When AgPtCu (P3m1) is calculated with DFT (PBEsol), the volume of the conventional unit cell is 43.08 Å³ and the number of formula units Z is 1.
When InAl5P6 (P3m1) is calculated with MACE-MPA-0+D3(BJ) (machine-learned potential), the cell volume is 252.9 Å³ and the number of formula units Z is 1.
We ran DFT (PBEsol) on ThAl2C (R-3m) (remark: doubtful: it relaxed to a cell whose proportions differ from the given one's by over 8%) and found that its cell volume (hexagonal axes) is 667.5 Å³ and its number of formula units Z is 9.
We ran PET-MAD-S 1.6 (machine-learned potential) on Sc4IrCu2Al (R-3m) and found that its volume of the unit cell (hexagonal axes, Z = 3) is 421.2 Å³ and its volume per atom is 17.55 Å³.
When TiW2Mo3Co7 (R3m) is calculated with PET-OMat-S (machine-learned potential), the cell volume V (hexagonal axes) is 495.6 Å³ and the number of formula units Z is 3.
We ran SevenNet-0 (machine-learned potential) on Hf2ZrSnO8 (I-42m) and found that its unit cell volume is 279.0 Å³, its number of formula units Z is 2 and its volume per atom is 11.62 Å³.
When LiZnPS4 (I-4) is calculated with rSCAN, the cell volume is 297.6 Å³, the number of atoms in the cell is 14 and the volume per atom is 21.26 Å³.
When Bi2O2Te (R3m) is calculated with rev-vdW-DF2, the volume of the unit cell (hexagonal axes) is 323.0 Å³ and the number of atoms in the cell is 15.
When KScS2 (R-3m) is calculated with DFT (r2SCAN), the unit-cell volume (hexagonal axes, 12 atoms) is 276.1 Å³.
We ran HISS on Hg3MoN4 (Pmn21) and found that its cell volume V is 247.4 Å³, its number of atoms in the cell is 16 and its volume per atom is 15.46 Å³.
We ran DFT (LDA) on Sr2CdO3 (P-3m1) and found that its conventional cell volume (Z = 1) is 88.49 Å³.
We ran DFT (r2SCAN) on La2MgRh3P4 (P-4m2) and found that its volume of the unit cell (Z = 1) is 177.1 Å³.